DFT results

r²SCAN with HSE06 band edges run on ReLi5O6 (space group C2/m, monoclinic), vacancy on the Re sublattice finished: zero-phonon transition energy for hole capture by the q = +1 defect = 2.02 eV, lattice relaxation energy for hole capture by the +1 charge state = 1.06 eV, average phonon energy for hole capture in charge state +1 = 77 meV, crossing-point barrier for nonradiative multiphonon hole capture by the center in charge state +1 = 0.22 eV, vertical emission energy for radiative hole capture by the +1 state = 0.96 eV, PL band width W(300 K) for hole capture by the +1 state = 0.71 eV
SevenNet-l3i5 (machine-learned potential) run on GaS (space group Pnnm), +2% uniaxial strain along [100] finished: energy relative to the unstrained structure = 0.498 meV atom⁻¹, applied uniaxial stress (σ > 0 for tension) = 0.321 GPa
r²SCAN+rVV10 run on ULaNaS4 (space group Imma, orthorhombic) finished: distance to the convex hull = 127 meV atom⁻¹, cohesive energy = 5.31 eV per atom, ρ = 4.31 g/cm3, DFT+SOC formation energy = -1.929 eV per atom
DFT-r2SCAN run on Au2Ni3Ba (space group P6/mmm, hexagonal) finished: mean atoms-in-molecules (AIM) charge on Ba = 1.27 e, mean atoms-in-molecules (AIM) charge on Ni = 0.03 e, mean atoms-in-molecules (AIM) charge on Au = -0.68 e